Calculations on the 155Gd nuclear gamma resonance (NGR) spectrum of GdCo3P2 (Pmmn) with r2SCAN yield an average isomer shift relative to the SmPd3 source of 0.49 mm/s.
Calculations on the 155Gd nuclear gamma resonance (NGR) spectrum of Gd6IrI10 (P-1) with r2SCAN+rVV10 yield an average isomer shift relative to the SmPd3 source of 0.48 mm/s.